First-principles data

r²SCAN gives Sn<sub>4</sub>Ge<sub>2</sub>STe<sub>5</sub> [P3m1, No. 156] a cell volume (Z = 1) of 358.9 Å³ and a volume per atom of 29.90 Å³.
r2SCAN+rVV10 predicts that C16H14N6O [P-1] has a cell volume (74 atoms) of 712.6 Å³.
rev-vdW-DF2 gives SrPb<sub>2</sub>O<sub>2</sub>Cl<sub>2</sub> [C2/m, No. 12] a cell volume (Z = 2) of 340.3 Å³.
r²SCAN gives BaMgGe [Cmcm, No. 63] a cell volume of 371.1 Å³ and a number of atoms in the cell of 12.
PET-OMat-S+D3(BJ) (machine-learned potential) predicts that GeSi5N8 [I-4] has a cell volume of 276.6 Å³, a number of formula units Z of 2 and a volume per atom of 9.877 Å³.
HSE06+D3 gives ZrTi<sub>3</sub>Se<sub>12</sub> [Cm, No. 8] a cell volume of 713.1 Å³, a number of atoms in the cell of 32 and a volume per atom of 22.28 Å³.
r²SCAN predicts that MoIr2Co [I4/mmm] has a cell volume (8 atoms) of 110.1 Å³.
GGA-PBEsol predicts that Pd<sub>2</sub>PtAg [P4/mmm, No. 123] has a cell volume (4 atoms) of 60.50 Å³ and a volume per atom of 15.12 Å³.
GGA-PBEsol gives NaLi<sub>3</sub>O<sub>2</sub> [Pn-3m, No. 224] a cell volume of 119.4 Å³, a number of atoms in the cell of 12 and a volume per atom of 9.953 Å³.
r2SCAN+rVV10 predicts that Ba<sub>2</sub>La<sub>14</sub>Al<sub>4</sub>O<sub>5</sub>Te<sub>2</sub> [I4/mmm, No. 139] has a cell volume (Z = 2) of 1449 Å³.
r²SCAN predicts that Sr<sub>3</sub>Ga<sub>3</sub>SbSi<sub>2</sub>O<sub>14</sub> [P321, No. 150] has a cell volume (23 atoms) of 302.7 Å³.
r²SCAN predicts that TaNiGa [P-62m, No. 189] has a cell volume of 126.6 Å³ and a number of formula units Z of 3.
MACE-MPA-0 (machine-learned potential) gives MgHg<sub>2</sub>ZnTe<sub>4</sub> [R3m, No. 160] a cell volume (hexagonal axes) of 831.9 Å³, a number of formula units Z of 3 and a volume per atom of 34.66 Å³.
rVV10 predicts that SbSeH [P-1, No. 2] has a cell volume of 139.2 Å³ and a number of formula units Z of 2.
HSE06+D3(BJ) predicts that Pt<sub>2</sub>PdSe<sub>6</sub> [P-31m, No. 162] has a cell volume of 169.9 Å³ and a number of atoms in the cell of 9.
GGA-PBEsol gives Co<sub>2</sub>Pd<sub>4</sub>Ni<sub>5</sub> [C2/m, No. 12] a cell volume of 265.1 Å³ and a number of atoms in the cell of 22.
PET-OMAD-S (machine-learned potential) gives In<sub>2</sub>Ga<sub>2</sub>Al<sub>3</sub>P<sub>7</sub> [I-4m2, No. 119] a cell volume (Z = 2) of 606.6 Å³.
optB86b-vdW predicts that AlGe<sub>2</sub>Se [P-3m1, No. 164] has a cell volume of 193.9 Å³, a number of atoms in the cell of 8 and a volume per atom of 24.24 Å³.
r2SCAN+rVV10 gives Li3PaI7 [Cm] a cell volume (Z = 2) of 893.2 Å³.
r²SCAN predicts that Hf<sub>6</sub>BiN<sub>2</sub> [P-31m, No. 162] has a cell volume (18 atoms) of 344.5 Å³.
DFT-LDA gives Mg<sub>2</sub>SiGeN<sub>4</sub> [Pc, No. 7] a cell volume of 175.4 Å³ and a number of formula units Z of 2.
rVV10 predicts that BiInTe<sub>3</sub> [R3m, No. 160] has a cell volume (hexagonal axes) of 515.0 Å³ and a number of formula units Z of 3.
r2SCAN+U gives PtTi<sub>2</sub>O<sub>6</sub> [P4<sub>2</sub>/mnm, No. 136] a cell volume (Z = 2) of 191.5 Å³.
GGA-PBEsol predicts that BeHgGe<sub>2</sub>As<sub>4</sub> [I-42m, No. 121] has a cell volume (16 atoms) of 353.8 Å³.
DFT-LDA gives InGaS<sub>2</sub> [P2<sub>1</sub>/m, No. 11] a cell volume of 201.8 Å³ and a number of formula units Z of 2.
MACE-MPA-0 (machine-learned potential) predicts that CoAgAl [I4mm, No. 107] has a cell volume of 84.31 Å³ and a number of atoms in the cell of 6.
SevenNet-l3i5 (machine-learned potential) predicts that Sr<sub>3</sub>AlO [Pm-3m, No. 221] has a cell volume of 140.6 Å³ and a number of formula units Z of 1.
r²SCAN gives YCo<sub>2</sub>RuGa<sub>4</sub> [R-3m, No. 166] a cell volume (hexagonal axes, Z = 3) of 372.0 Å³ and a volume per atom of 15.50 Å³.
HSE gives SnGe<sub>2</sub>O<sub>6</sub> [P312, No. 149] a cell volume of 89.19 Å³, a number of atoms in the cell of 9 and a volume per atom of 9.910 Å³.
GGA-PBEsol predicts that TaNb<sub>6</sub>Sb [Pm-3, No. 200] has a cell volume (Z = 1) of 143.5 Å³.
r²SCAN predicts that Cu<sub>3</sub>Se<sub>8</sub> [R-3, No. 148] has a cell volume (hexagonal axes, 33 atoms) of 680.1 Å³ and a volume per atom of 20.61 Å³.
rev-vdW-DF2 predicts that Ga<sub>2</sub>InB<sub>3</sub>As<sub>6</sub> [P3m1, No. 156] has a cell volume of 209.0 Å³ and a number of formula units Z of 1.